We ran HSE06+D3 on AgBTe2 (I-42d, tetragonal) and found that its cell volume is 367.5 Å³, its number of formula units Z is 4 and its volume per atom is 22.97 Å³.
When Y2TiIn2 (Immm, orthorhombic) is calculated with PBEsol, the conventional cell volume is 252.3 Å³ and the number of formula units Z is 2.